First-principles data

formula & symmetry & theory & result \\
\hline
Cs2SiTe4 & No. 12 & r²SCAN+rVV10 & mean Bader basin volume (Cs) 41.2 Å³; mean Bader basin volume (Si) 15.6 Å³; mean Bader basin volume (Te) 49.7 Å³ \\
Ba8Pd3Pt & No. 166 & r²SCAN+rVV10 & mean Bader basin volume (Ba) 45.2 Å³; mean Bader basin volume (Pd) 43.0 Å³; mean Bader basin volume (Pt) 43.7 Å³ \\
AlCo2Fe2GaMn2 & No. 115 & r2SCAN & mean Bader basin volume (Mn) 11.0 Å³; mean Bader basin volume (Fe) 14.0 Å³; mean Bader basin volume (Co) 13.7 Å³; mean Bader basin volume (Ga) 12.6 Å³; mean Bader basin volume (Al) 6.2 Å³ \\
Cu2MgO8P2 & No. 1 & r²SCAN+U & mean Bader basin volume (Cu) 10.5 Å³; mean Bader basin volume (Mg) 5.0 Å³; mean Bader basin volume (P) 2.7 Å³; mean Bader basin volume (O) 13.8 Å³ \\
BaO12P4Tl2 & No. 82 & r2SCAN & mean Bader basin volume (Tl) 29.7 Å³; mean Bader basin volume (Ba) 23.1 Å³; mean Bader basin volume (P) 3.0 Å³; mean Bader basin volume (O) 16.8 Å³ \\
Cs3O10PU2 & No. 15 & r2SCAN & mean Bader basin volume (Cs) 36.9 Å³; mean Bader basin volume (U) 14.8 Å³; mean Bader basin volume (P) 2.8 Å³; mean Bader basin volume (O) 17.1 Å³ \\
CsLuS2 & R-3m & r²SCAN+rVV10 & mean Bader basin volume (Cs) 33.7 Å³; mean Bader basin volume (Lu) 14.0 Å³; mean Bader basin volume (S) 30.7 Å³ \\
Na3Np2PaSe6 & No. 12 & r²SCAN+rVV10 & mean Bader basin volume (Na) 9.5 Å³; mean Bader basin volume (Pa) 22.2 Å³; mean Bader basin volume (Np) 22.4 Å³; mean Bader basin volume (Se) 36.6 Å³ \\
Cs2F12NpZn3 & No. 166 & r²SCAN+U & mean Bader basin volume (Cs) 38.0 Å³; mean Bader basin volume (Zn) 8.6 Å³; mean Bader basin volume (Np) 16.8 Å³; mean Bader basin volume (F) 15.6 Å³ \\
Ag3NiY4 & No. 123 & r2SCAN & mean Bader basin volume (Y) 16.8 Å³; mean Bader basin volume (Ni) 25.2 Å³; mean Bader basin volume (Ag) 29.4 Å³ \\
Y4Ga2O & I4/mmm & r2SCAN & mean Bader basin volume (Y) 17.6 Å³; mean Bader basin volume (Ga) 39.0 Å³; mean Bader basin volume (O) 12.9 Å³ \\
F6K5Tl & No. 12 & r2SCAN & mean Bader basin volume (K) 19.4 Å³; mean Bader basin volume (Tl) 29.2 Å³; mean Bader basin volume (F) 17.5 Å³ \\